Within r2SCAN, InRhFeHf (F-43m) is found to have a Fe–In nearest-neighbor distance of 2.77 Å and a Hf–Fe nearest-neighbor distance of 2.77 Å.
BiNbF10 (P-1) was studied in r²SCAN+rVV10, where its Nb–F nearest-neighbor distance equals 1.81 Å and its Bi–F nearest-neighbor distance equals 1.96 Å.